| Formula | Symmetry | Functional | ε″ (interband, 3 eV) | ε″ (interband, 5 eV) |
|---|---|---|---|---|
| Ga3Au6Sr2 | R-3c, #167 | DFT (r2SCAN) | 9.3 | 5.1 |